Simulation summary

* fluorite MgF2 [Fm-3m]: PBE+D3 unit cell volume (12 atoms) 123.6 Å³, volume per atom 10.30 Å³